Calculated properties

[HISS] antiperovskite Sr3SnO (Pm-3m): average volume per atom = 27.0 Å³ per atom